With MACE-MPA-0 (machine-learned potential), we obtain for Ru2CuNiAl4 in P4mm a unit cell volume (8 atoms) of 105.0 Å³ and a volume per atom of 13.12 Å³.